Sr2ZnIrO6 [I4/m] was studied in r2SCAN, where its total spin moment equals 0.00 μB per formula unit.